{"compound": "La8Pd5Pt", "space_group": "I-4", "method": "r2SCAN meta-GGA", "DOS at the Fermi level (SOC included) [per eV per atom]": 1.03}
{"compound": "Mg2TiRh4Sn", "space_group": "P4/mmm", "method": "r2SCAN meta-GGA", "DOS at the Fermi level (SOC included) [per eV per atom]": 0.26}
{"compound": "TaCoIrPt", "space_group": "Pmmm", "method": "r2SCAN meta-GGA", "DOS at the Fermi level (SOC included) [per eV per atom]": 0.29, "binding energy per atom relative to free atoms (SOC included) [eV/atom]": 6.48}
{"compound": "Mg3PtAg2", "space_group": "P-3m1", "method": "r2SCAN meta-GGA", "DOS at the Fermi level (SOC included) [per eV per atom]": 0.31}
{"compound": "Ni2Ru2Ir", "space_group": "P21/m", "method": "r2SCAN meta-GGA", "DOS at the Fermi level (SOC included) [per eV per atom]": 1.22, "binding energy per atom relative to free atoms (SOC included) [eV/atom]": 5.49}
{"compound": "Pt3Ge2", "space_group": "Cmcm", "method": "r2SCAN meta-GGA", "DOS at the Fermi level (SOC included) [per eV per atom]": 0.37}
{"compound": "Sc3MgPt2", "space_group": "P4/mmm", "method": "r2SCAN meta-GGA", "DOS at the Fermi level (SOC included) [per eV per atom]": 0.55, "binding energy per atom relative to free atoms (SOC included) [eV/atom]": 4.90}
{"compound": "Ba2AgAu", "space_group": "P21/m", "method": "r2SCAN meta-GGA", "DOS at the Fermi level (SOC included) [per eV per atom]": 0.61}
{"compound": "UNi4Sn", "space_group": "F-43m", "method": "r2SCAN meta-GGA", "DOS at the Fermi level (SOC included) [per eV per atom]": 1.00}
{"compound": "YIr", "space_group": "Pnma", "method": "r2SCAN meta-GGA", "DOS at the Fermi level (SOC included) [per eV per atom]": 0.28, "binding energy per atom relative to free atoms (SOC included) [eV/atom]": 6.01}
{"compound": "La2GaSn", "space_group": "P21/m", "method": "r2SCAN meta-GGA", "DOS at the Fermi level (SOC included) [per eV per atom]": 0.44}
{"compound": "Hf3Zn4Ga2", "space_group": "C2/m", "method": "r2SCAN meta-GGA", "DOS at the Fermi level (SOC included) [per eV per atom]": 0.34}